Crystal  Space group  experiment  Method  Result
BiPd₂Ba₂  #71  -  r²SCAN+rVV10  E_above_hull 78 meV atom⁻¹; crystal binding energy relative to isolated atoms 3.95 eV atom⁻¹; DOS at the Fermi level 0.46 per eV per atom; bare Sommerfeld coefficient 5.45 mJ/(mol K²); density ρ 8.20 g/cc; DFT+SOC formation energy -0.760 eV atom⁻¹
dinickel boride (Ni2B)  #140  standard entropy 66.3 J/(mol K) (tetragonal, 298 K)  r²SCAN, harmonic  edge wavenumber ratio ν_high/ν_low for the first gap in the r2SCAN lattice vibration spectrum (1 in the absence of a gap) 1.11; r2SCAN ZPE 56.9 meV atom⁻¹; harmonic vibrational entropy at 298 K from r2SCAN 61.5 J/(mol K)